{"formula": "ScPb2TaO6", "sg": "C2/m", "xc": "DFT-PBEsol", "unit cell volume (Z = 2) [Å³]": 264.6, "volume per atom [Å³]": 13.23}
{"formula": "orthorhombic HfSi3O8", "sg": "Immm", "xc": "DFT-PBEsol", "unit cell volume [Å³]": 217.4, "number of formula units Z": 2}
{"formula": "tetragonal Rh4Ti", "sg": "I4/mmm", "xc": "MACE-MPA-0 (machine-learned potential)", "unit cell volume [Å³]": 143.7, "number of atoms in the cell": 10, "volume per atom [Å³]": 14.37}
{"formula": "rhombohedral Na3CO3F", "sg": "R32", "xc": "DFT (r2SCAN)", "unit cell volume (hexagonal axes) [Å³]": 281.5, "number of atoms in the cell": 24}